Within DFT (r2SCAN), Na2AcYTeS3 [Pm] (remark: doubtful) is found to have a hole mass (harmonic mean over directions) of 0.639 m_e.